crystal & space group & functional & result \\
\hline
Cd₂MgNiO₄ & P3m1 & r²SCAN & volume of the unit cell 110.3 Å³; number of atoms in the cell 8 \\
CoGaMg & Imma & r²SCAN & cell volume (Z = 4) 175.6 Å³ \\
Al₃Ge₂Mg₃Zn & P6̄2m & GGA-PBEsol & unit cell volume 160.8 Å³; number of atoms in the cell 9 \\
Ag₂HfP₂ & P3̄m1 & BEEF-vdW & unit cell volume 94.07 Å³; number of atoms in the cell 5; volume per atom 18.81 Å³ \\